Calculated properties

- orthorhombic RbMnOF3 (space group Pbam): r2SCAN (remark: another spin order may be lower) total spin moment per formula unit 3.0 μB
- hexagonal VMoSe2Te2 (space group P-6m2): rev-vdW-DF2 (remark: another spin order may be lower) total spin moment per formula unit 0.93 μB
- PdAs3 (space group Im-3): PBEsol total spin moment per formula unit 0.00 μB
- V2CAs (space group P63/mmc): revPBE total spin moment per formula unit 0.00 μB
- tetragonal CsHgZnF6 (cesium mercury zinc fluoride) (space group P42/mmc): r2SCAN total spin moment per formula unit 0.00 μB
- RbMn2CuAs2 (space group I4/mmm): r2SCAN+rVV10 total spin moment per formula unit 0.00 μB
- tetragonal SrAl2ThO6 (strontium aluminum thorium oxide) (space group I4/mmm): r2SCAN total spin moment per formula unit 0.00 μB
- NaBTeO5 (space group Pna21): r2SCAN total spin moment per formula unit 0.00 μB
- BiAsO4 (space group P21/m): r2SCAN+rVV10 total spin moment per formula unit 0.00 μB
- monoclinic Fe-Pd compound FePd6 (space group C2/m): r2SCAN total spin moment per formula unit 5.41 μB
- monoclinic Co2B (cobalt boride) (space group C2/m): r2SCAN (remark: another spin order may be lower) total spin moment per formula unit 2.55 μB
- monoclinic AlO(OH) (space group Cm): PBE0 total spin moment per formula unit 0.00 μB
- monoclinic Re-Co compound Re7Co3 (space group P21): r2SCAN (remark: the magnetic order is undecided) total spin moment per formula unit 2.63 μB
- monoclinic Co-Ni-Cu compound CoNiCu4 (space group P2/m): OFR2 (remark: another spin order may be lower) total spin moment per formula unit 2.08 μB
- tetragonal Ag2MgSiSe4 (space group I-42m): r2SCAN+rVV10 total spin moment per formula unit 0.00 μB
- monoclinic Ba8Gd4Cu12O27 (barium gadolinium copper oxide) (space group C2/m): r2SCAN+U total spin moment per formula unit 0.00 μB
- Zn2Si2As3P (space group C2): r2SCAN total spin moment per formula unit 0.00 μB
- tetragonal CeSF (space group P4/nmm): HSE12s (remark: doubtful: the run may have ended in a false, metastable or unconverged electronic or spin state) total spin moment per formula unit 0.99 μB
- cubic Ba2RuAlO6 (barium ruthenium aluminum oxide) (space group Fm-3m): HSE06 (remark: not the ground state) total spin moment per formula unit 3.0 μB
- monoclinic K2CeAg2S4 (potassium cerium silver sulfide) (space group C2/m): r2SCAN+rVV10 total spin moment per formula unit 0.00 μB
- tetragonal WSi2 (space group I4/mmm): r2SCAN total spin moment per formula unit 0.00 μB
- orthorhombic Ta4MnFe2Co3Si2 (space group Amm2): r2SCAN (remark: the magnetic order is undecided) total spin moment per formula unit 0.00 μB
- Sc2Al2SiC3O2 (space group P3m1): r2SCAN total spin moment per formula unit 0.00 μB
- L10 NiPt: PBEsol total spin moment per formula unit 1.05 μB